At the r2SCAN+rVV10 level, O₇Pt₂V (P1̄) (spin-paired calculation) shows a calculated band-gap energy of 0.0 eV.
According to r2SCAN+rVV10 with HSE06 band edges, an Au(110)/Sr₂In₂O₅(100) Schottky contact, fit 2 (remark: this method failed a lab check: a barrier's change between two metals on one substrate) has a Schottky barrier Φn of 1.71 eV and a Schottky barrier Φp of 0.588 eV.